Calculated properties

Q: What does r2SCAN give for ScIr6Al5 (Immm)?
A: The permittivity at 633 nm (ε1) is 4.6 and the permittivity at 633 nm (ε2) is 16.

Task: estimate the r2SCAN+rVV10 result for C12H14AgN3O3S (Pc).
Answer: field gradient Vzz (Ag) -15.5 ×10²¹ V/m², field gradient's asymmetry (Ag) 0.31, field gradient Vzz (S) -0.79 ×10²¹ V/m², field gradient's asymmetry (S) 0.27, quadrupole coupling size (S) 1.32 MHz and highest NQR line (S) 0.668 MHz

Task: estimate the r2SCAN+rVV10 result for C12H10ClIN2 (P-1, No. 2).
Answer: elastic constant (C44) 8.4 GPa, elastic constant (C55) 5.5 GPa, elastic constant (C66) 2.4 GPa, elastic constant (C14) -1.8 GPa, elastic constant (C15) -0.2 GPa and elastic constant (C16) -0.6 GPa

Task: estimate the r2SCAN result for Zr2In5 (P4/mbm).
Answer: shear modulus 49.2 GPa, Young's modulus 122 GPa, Poisson ratio 0.24, density 7.57 g/cm³, hydrostatic bulk modulus 77.8 GPa and universal anisotropy index 0.08